Task: estimate the r2SCAN+rVV10 result for francium europium silver bromide (Fr2EuAgBr6) (No. 225).
Answer: mean Bader basin volume (Fr) 44.4 Å³, mean Bader basin volume (Ag) 18.4 Å³, mean Bader basin volume (Eu) 18.1 Å³ and mean Bader basin volume (Br) 38.5 Å³

Task: estimate the r2SCAN+rVV10 result for cesium potassium magnesium bromide (CsK2MgBr5) (No. 71).
Answer: formation energy -1.91 eV per atom